First-principles data

DFT-PBE predicts that Sn2GeC [P-4m2] has a cell volume of 89.95 Å³ and a number of formula units Z of 1. DFT-PBE predicts that Nb<sub>2</sub>Mo<sub>2</sub>Se<sub>5</sub>S [Pm, no. 6] has a volume of the unit cell of 195.3 Å³ and a number of atoms in the cell of 10.